ThHTeI in R3m, T = 300 K by r²SCAN+rVV10 -> intragranular κ_lat along the a axis (grain size 100 nm) 5.6 W m-1 K-1, lattice contribution to the thermal conductivity along b within one grain of size 100 nm 5.6 W m-1 K-1, lattice thermal conductivity along the c axis within a single 100 nm grain 0.64 W m-1 K-1
Cu2CaS2 in P-3m1, H_i by r²SCAN with HSE06 band edges -> (1+/0) level relative to the valence band maximum 0.95 eV, (1+/0) level's depth below the conduction band minimum 1.47 eV, (0/1-) level relative to the valence band maximum 1.19 eV, (0/1-) level's depth below the conduction band minimum 1.23 eV
AuInHfO5 in C2/c by r2SCAN -> mass density 8.42 g/cm3, formation energy with respect to competing phases 53 meV/atom, E_coh 5.31 eV atom⁻¹
Bi2SrBa2 in Cmc21, electron transport by r²SCAN + SOC (remark: The undoped crystal's own electrons and holes change the coefficient by 10 μV/K or more up to 10¹⁸ per cm³ at 900 K, and the second set's often at heavier doping and lower temperature too. Those values hang on the gap, and on giving electrons and holes the same relaxation time. r2SCAN usually makes a gap too narrow. HSE06 gives these bands a gap of 0.88 eV) -> highest power factor normalised by the relaxation time at room temperature 3.3 ×10¹⁰ W/(m K² s), highest power factor normalised by the relaxation time at 900 K 15 ×10¹⁰ W/(m K² s)
SiB2 in C2/m, without spin polarization by r2SCAN -> mass density 2.40 g/cm3, E_coh 5.69 eV atom⁻¹, electronic density of states at the Fermi level N(E_F) 0.211 per eV per atom
Au3CuLa4 in Pmm2 by r2SCAN -> maximum ρλ over the transport axes 22.2 ×10⁻¹⁶ Ω m²
Al3Au2IrZr3 in P-62m by r2SCAN -> interband contribution to ε_2 at 0.5 eV 38, interband contribution to ε_2 at 0.75 eV 35, interband contribution to ε_2 at 1 eV 33, interband contribution to ε_2 at 1.25 eV 24, interband contribution to ε_2 at 1.5 eV 27, interband contribution to ε_2 at 2 eV 21
Rh4Sc2SrBa in P4/mmm by r2SCAN -> mass density 7.53 g/cm3, formation energy with respect to competing phases 159 meV/atom, E_coh 4.71 eV atom⁻¹, electronic density of states at the Fermi level N(E_F) 0.45 per eV per atom
SnSr4Se5 in I4 by r²SCAN+rVV10 -> shear modulus G 27.7 GPa, E 68.9 GPa, ν 0.24, mass density 4.78 g/cm3, bulk modulus B 44.9 GPa, A_U 1.1
Ca3Cr3(PO4)4 in P-1, (100) surface, ending in Ca over O, from the bulk band edges by r²SCAN+U -> surface ionization potential 4.33 eV
In2NiV5 in I4/mcm by r2SCAN -> shear modulus G 65 GPa, E 160 GPa
SrFeSbO5 in C2/c by r²SCAN+U (remark: elastically unstable) -> elastic stiffness constant C46 33.0 GPa
SnHg2Se4 in I-42m by r²SCAN+rVV10 -> m* of holes parallel to the (001) plane 0.57 mₑ, hole effective mass along the c axis 0.71 mₑ
SnZnLi2Se4 in Pc, Na_Li (site 1 of 2), 1 of 8 replaced by HISS -> computed largest E_g near the Fermi energy 3.088 eV, computed energy gap between occupied and unoccupied states 3.088 eV; vs observed: undoped SnZnLi2Se4 (monoclinic, Pc): band gap = 2.0 eV
AlCd2AgTe4 in I-42m, positive charge carriers (holes) by HSE06 + SOC -> S (900 K, doping 1e+18 cm⁻³) 641 uV/K, S (900 K, doping 1e+19 cm⁻³) 443 uV/K, S (900 K, doping 1e+20 cm⁻³) 252 uV/K, S (900 K, doping 1e+21 cm⁻³) 97 uV/K
Sn4Mn4InLi3 in I4mm by r2SCAN -> mass density 5.405 g/cm3, mean nearest-neighbor separation 2.811 Å, unit cell dimension a 6.120 Å, unit-cell parameter c 13.62 Å, average bond length from In to its 9 closest atoms 3.063 Å, average bond length from Li to its 9 closest atoms 3.055 Å